Simulation summary

CoSr$_{2}$Si$_{2}$O$_{7}$ (110) (P$\bar{4}$2$_{1}$m, #113) (outermost layer half a plane of Co, subsurface 2 O) was studied in r²SCAN+U, where its outer atoms move out from slab middle (Co) equals -0.63 Å.
Within r²SCAN+U+rVV10, C$_{6}$H$_{12}$CaMnO$_{12}$ (31$\bar{1}$) (C2/c, #15) (outermost layer H (out of CH$_{4}$O), subsurface H, HO (out of HO$_{2}$), half a plane of H$_{2}$O$_{2}$, O (out of HO$_{2}$), CH$_{3}$O (out of CH$_{4}$O) and O) is found to have an outer atoms move out from slab middle (H) of 0.02 Å.
Within r2SCAN, AuSrBaGe$_{2}$Si (111) (Fmmm, #69) (outermost layer AuGe, subsurface BaSr) is found to have an outer atoms move out from slab middle (Au) of -0.47 Å and an outer atoms move out from slab middle (Ge) of 0.02 Å.
Within r2SCAN, Pd$_{6}$ZrMg$_{5}$ (011) (Immm, #71) (outermost layer half a plane of Mg, subsurface Pd, Mg, Pd, Mg, Pd and Zr) is found to have an outer atoms move out from slab middle (Mg) of -0.05 Å.